Calculated properties

| Formula | Space group | Theory | Result |
|---|---|---|---|
| Mg2Cd3TeS4 | I-4m2, tetragonal | HSE06 hybrid DFT | calculated Eg^dir 1.91 eV; calculated band gap including spin-orbit coupling 1.68 eV; calculated minimum direct band gap with spin-orbit coupling 1.68 eV |
| Ba6Pt5Te16 | C2/m, monoclinic | r2SCAN meta-GGA | calculated Eg^dir 0.24 eV |